| compound | symmetry | theory | result |
|---|---|---|---|
| ZrWO4 | I41/amd | r2SCAN+U | frequency of the highest phonon mode 694 cm^-1; mean phonon frequency 381 cm^-1; Debye temperature Θ$_D$ based on the mean phonon frequency ⟨ω⟩ 730 K; width of the largest phonon bandgap 0 cm^-1; ZPVE 70.8 meV/atom; c$_V$(298 K) 0.328 J/(g K) |
| Mo$_3$PtGaN (molybdenum platinum gallium nitride) | P2$_1$3 | r²SCAN | real dielectric function ε$_1$(633 nm) 3.8; ε$_2$ at 633 nm 33 |